First-principles data

r²SCAN run on hexagonal TiMoAs (P-62m, no. 189) finished: unit cell volume (9 atoms) = 139.3 Å³
HSE run on Sr2ZnO3 (Imm2) finished: unit cell volume = 182.7 Å³, number of formula units Z = 2
r²SCAN run on Sc5MgAl6 (Immm) finished: unit cell volume = 456.7 Å³, number of formula units Z = 2
PET-MAD-S 1.6 (machine-learned potential) run on TiRu2Ag (P4/mmm) finished: unit cell volume = 60.15 Å³, number of atoms in the cell = 4, volume per atom = 15.04 Å³
r2SCAN+rVV10 run on trigonal calcium metatantalate (P-31m, no. 162) finished: unit cell volume = 117.9 Å³, number of formula units Z = 1
GGA-PBEsol run on monoclinic K2ThSnSe2S2 (P2/m, no. 10) finished: unit cell volume = 231.6 Å³, number of atoms in the cell = 8
PBE+D3(BJ) run on CuAu-ordered In0.5Ga0.5P finished: unit cell volume = 92.81 Å³, number of atoms in the cell = 4, volume per atom = 23.20 Å³
MACE-MPA-0 (machine-learned potential) run on Cd2SeTe (P3m1) finished: unit cell volume (4 atoms) = 134.0 Å³